Crystal & Symmetry & Functional & Remark & Result \\
\hline
polar orthorhombic ZrO₂(100) with a NbC(100) overlayer & - & r2SCAN+rVV10 with HSE06 band edges & this method failed a lab check: a barrier's change between two metals on one substrate & electron barrier 1.53 eV; hole barrier 3.97 eV \\
Ta₂AlCo₅ intermetallic & C222, No. 21 & r2SCAN & - & net magnetic moment 0.45 μB/atom \\